First-principles data

| Compound | Symmetry | System | Functional | Remark | Result | measured |
|---|---|---|---|---|---|---|
| BiMnO(AsO$_{4}$) | P-1 | - | r2SCAN+U | - | incompressibility 61 GPa | - |
| Pmn2$_{1}$ Ag$_{3}$PS$_{4}$(110)/R-3 Y$_{6}$WO$_{12}$(01-12) heterointerface | - | - | r2SCAN+rVV10 with HSE06 band edges | - | valence-band offset (Ag$_{3}$PS$_{4}$ minus Y$_{6}$WO$_{12}$) 1.23 eV; conduction-band offset (Ag$_{3}$PS$_{4}$ minus Y$_{6}$WO$_{12}$) -0.887 eV | - |
| Imm2 Cu$_{2}$GeTe$_{3}$(010)/P4$_{3}$2$_{1}$2 ZnP$_{2}$(001) | - | - | r2SCAN+rVV10 | this method failed a lab check: work of separation | work of interfacial separation 0.57 J m-2 | - |
| V6Ga7 | Cm | - | r²SCAN | - | 3d-projected local density of states at the Fermi level per eV per vanadium atom 0.84; 4s-projected local density of states at the Fermi level per eV per gallium atom 0.028; 4p-projected local density of states at the Fermi level per eV per gallium atom 0.14 | - |
| KCd$_{2}$Zn$_{2}$As$_{2}$P | R-3m | - | r2SCAN shifted to the HSE06 gap | - | ordinary refractive index at 589 nm 3.98; refractive index for 589 nm light polarised parallel to the c-axis 3.64 | - |
| Lu$_{12}$AsPS$_{8}$ | Amm2 | - | r²SCAN | - | calculated density 9.123 g/cm^3; average nearest-neighbour interatomic distance 2.655 Å; length of lattice vector a 19.29 Å; b-axis lattice constant 3.755 Å; c-axis length 12.37 Å; average distance from As to its 8 nearest neighbors 2.957 Å | - |
| Mg$_{2}$HfRh$_{4}$Ga | P4/mmm | - | r²SCAN | - | imaginary part of the interband dielectric function at 0.5 eV 26; imaginary part of the interband dielectric function at 0.75 eV 28; imaginary part of the interband dielectric function at 1 eV 30; imaginary part of the interband dielectric function at 1.25 eV 29; imaginary part of the interband dielectric function at 1.5 eV 23; imaginary part of the interband dielectric function at 2 eV 19 | - |
| α-La$_{2}$S$_{3}$ | - | La self-interstitial ($\mathrm{La_{i}}$), at the defect's most favorable μ limit | r2SCAN+rVV10 with HSE06 band edges | further charges may be stable | formation energy with the Fermi level at midgap 0.99 eV | - |
| NaUO$_{2}$(BO$_{3}$) | Pbcm | (101) slab, 2 O (out of NaO$_{3}$) termination above O (out of OB), B (out of OB), NaO (out of NaO$_{3}$) and U, from the bulk band edges | r²SCAN | - | surface ionization potential (IP) 7.25 eV | - |
| Ge3S2Cl2 | C2/m | - | HSE | - | calculated smallest valence-to-conduction band separation at the same k-point 2.09 eV; calculated electronic band gap E$_{g}$ with SOC included 1.43 eV | - |
| Ta$_{4}$SiP | P4/mcc | - | r²SCAN | - | P–P nearest-neighbor distance 2.56 Å; Si–Si nearest-neighbor distance 2.56 Å; Ta–P nearest-neighbor distance 2.57 Å | - |
| Hf$_{4}$Zr$_{4}$In$_{3}$ | Immm | - | r²SCAN | - | N(E$_{F}$) 0.63 per eV per atom | - |
| Ba$_{2}$Bi$_{2}$O$_{2}$Te$_{3}$ | C2/m | neutral Te self-interstitial ($\mathrm{Te_{i}}$), relative to the pure elements, supercell of 27 atoms | PET-OMAD-S (machine-learned potential) | - | E$_{f}$ 1.91 eV | - |
| Sr$_{3}$Ni$_{4}$Cu$_{2}$P$_{6}$ | Immm | - | anisotropic Eliashberg theory in r2SCAN | - | superconducting transition temperature from anisotropic Eliashberg theory in r2SCAN, including any correction for spin-orbit coupling 1.6 K | - |
| CsInS$_{2}$ | R-3m | - | GGA-PBEsol | - | elastic tensor component C$_{33}$ 89.81 GPa; elastic tensor component C$_{44}$ 22.89 GPa; Poisson's ratio ν$_{H}$ in the Hill approximation 0.295; longitudinal wave velocity of the polycrystalline aggregate 3.923 km s⁻¹; S-wave velocity of the polycrystalline material 2.115 km s⁻¹; Debye temperature from elastic constants 236.5 K | - |
| rocksalt CaSe | - | - | vdW-DF-cx | - | E$_{f}$ -2.10 eV/atom | formation enthalpy = -368.2 kJ/mol (single crystal, 298 K) |